DFT results

Bi<sub>2</sub>Ti<sub>4</sub>N (space group I4/mmm, #139) by r²SCAN → absolute value of eQV_zz/h at the nitrogen nucleus 0.985 MHz, highest-frequency N NQR line 0.739 MHz
InCu<sub>2</sub>Ca<sub>2</sub> (space group Immm, #71) by r²SCAN → mean Ca Bader volume 15.1 Å3, mean Cu Bader volume 23.6 Å3, mean In Bader volume 34.0 Å3
RhGaCoO<sub>4</sub> (space group P4<sub>1</sub>22, #91) by r²SCAN+U → rms thermal displacement of Co atoms parallel to c at 298 K 0.069 angstrom, square root of the mean-square displacement (MSD) of Co along an axis normal to c at 298 K 0.068 angstrom, rms thermal displacement of Ga atoms parallel to c at 298 K 0.063 angstrom, square root of the mean-square displacement (MSD) of Ga along an axis normal to c at 298 K 0.062 angstrom, rms thermal displacement of Rh atoms parallel to c at 298 K 0.052 angstrom, square root of the mean-square displacement (MSD) of Rh along an axis normal to c at 298 K 0.052 angstrom
Rb2Se2 (space group P-62m), electrons by HSE06+SOC → highest power factor normalised by the relaxation time at room temperature with a Seebeck coefficient of magnitude no less than 100 microvolts per K 9.5 ×10¹⁰ W/(m K² s)
FeAsO<sub>4</sub> (space group I-4, #82) by r²SCAN+U → electron effective mass in the ab plane 6.3 m₀, effective electron mass in the c direction 25 m₀
LaBiSb (space group Cmcm) by r²SCAN+rVV10 → interband part of Im ε(ω) at a photon energy of 3 eV 16, interband part of Im ε(ω) at a photon energy of 5 eV 8.0
GeTe<sub>2</sub>O<sub>6</sub> (space group P2<sub>1</sub>/c, #14), Te on the Ge site (Te<sub>Ge</sub>) by r²SCAN with HSE06 band edges (remark: further charges may be stable) → zero-phonon line energy E<sub>ZPL</sub> for capture of an electron by the defect with charge +1 2.80 eV, relaxation energy for electron capture in charge state +1 1.23 eV, avg. phonon energy (e⁻ capture at q = +1) 67 meV, classical NMP barrier (e⁻ capture, initial charge state +1) 0.50 eV, photoluminescence peak energy for radiative recombination of a conduction-band electron with the defect in charge state +1 1.57 eV, PL FWHM (300 K, electron capture, initial charge +1) 0.73 eV
K<sub>4</sub>Rb<sub>3</sub>CsBr<sub>8</sub> (space group R-3m, #166) by r²SCAN+rVV10 → energy above the convex hull 14 meV atom⁻¹, cohesive energy per atom 3.15 eV atom⁻¹, crystallographic density D<sub>x</sub> 3.21 g/cm³
Sn<sub>3</sub>PtRh<sub>2</sub>Y<sub>3</sub> (space group P-62m, #189) by r²SCAN → mean Y Bader volume 15.3 Å3, mean Rh Bader volume 25.7 Å3, mean Pt Bader volume 24.2 Å3, mean Sn Bader volume 23.2 Å3
InAgSiS<sub>4</sub> (space group I-4, #82) by r²SCAN → average on-site harmonic force constant for silver 47 N/m, average on-site harmonic force constant for indium 155 N/m, average on-site harmonic force constant for silicon 300 N/m, average on-site harmonic force constant for sulfur 155 N/m
TiZrHf<sub>4</sub>N<sub>2</sub> (space group Cmmm, #65), 2 + 2 superlattice by HISS → density of states within about 0.4 eV of the Fermi energy 0.380 states/eV per atom
GaMg<sub>3</sub> (space group I4/mmm, #139) by r²SCAN → reflectance at a wavelength of 450 nm 84 %, reflectance at a wavelength of 550 nm 86 %, reflectance at a wavelength of 633 nm 86 %, reflectance at a wavelength of 650 nm 86 %
TlMo(AsO4)2 (space group P-1) by r²SCAN+U → energy above the convex hull 46 meV atom⁻¹, crystallographic density D<sub>x</sub> 5.09 g/cm³, formation enthalpy with spin-orbit coupling -1.476 eV atom⁻¹
SnHf<sub>4</sub>S<sub>10</sub> (space group C2/m, #12) by r²SCAN+D3(BJ) → V/N 22.4 Å3/atom
LuLiS<sub>2</sub> (space group R-3m, #166), neutral O interstitial defect (O<sub>i</sub>), 28-atom cell by rev-vdW-DF2 → calculated max. energy gap near E<sub>F</sub> 2.015 eV, calculated electronic gap between occupied and empty levels 2.015 eV
Zn<sub>3</sub>Cd<sub>4</sub>S<sub>2</sub>Se<sub>5</sub> (space group R3m, #160) by GGA-PBEsol → calculated E<sub>gap</sub> 0.00 eV